First-principles data

ordered Hf0.5Zr0.5Fe2Si (100) surface [#123], no spin
functional: r²SCAN
remark: may be polar
surface energy per unit area: 2.50 J m⁻²

As2Mg3 (010) surface [#43]
functional: r²SCAN+rVV10
surface energy per unit area: 0.73 J m⁻²